First-principles data

Within r2SCAN meta-GGA, SnPd8Mn2 in C2/m is found to have a principal component of the electric field gradient at the manganese site of -1.08 ×10²¹ V/m², a (Vxx − Vyy)/Vzz at the Mn site of 0.18, an absolute value of the nuclear quadrupole coupling constant of manganese of 8.64 MHz, a max. NQR freq. (Mn) of 2.57 MHz, a principal component of the electric field gradient at the tin site of -5.56 ×10²¹ V/m² and a (Vxx − Vyy)/Vzz at the Sn site of 0.45. YPb2LiTe4 in P2/m was studied in r2SCAN+rVV10, where its principal component of the electric field gradient at the lithium site equals 0.024 ×10²¹ V/m², its (Vxx − Vyy)/Vzz at the Li site equals 0.10, its absolute value of the nuclear quadrupole coupling constant of lithium equals 0.023 MHz, its max. NQR freq. (Li) equals 0.012 MHz, its principal component of the electric field gradient at the yttrium site equals -2.91 ×10²¹ V/m² and its (Vxx − Vyy)/Vzz at the Y site equals 0.08. AgCeCsSe3 in P2_1/m was studied in r2SCAN+rVV10, where its principal component of the electric field gradient at the cesium site equals -4.55 ×10²¹ V/m², its (Vxx − Vyy)/Vzz at the Cs site equals 0.77, its absolute value of the nuclear quadrupole coupling constant of cesium equals 0.377 MHz, its max. NQR freq. (Cs) equals 0.076 MHz, its principal component of the electric field gradient at the silver site equals 1.13 ×10²¹ V/m² and its (Vxx − Vyy)/Vzz at the Ag site equals 0.99. GaTiSc2C in P4/mmm was studied in r2SCAN meta-GGA, where its principal component of the electric field gradient at the carbon site equals -0.66 ×10²¹ V/m² and its (Vxx − Vyy)/Vzz at the C site equals 0.00.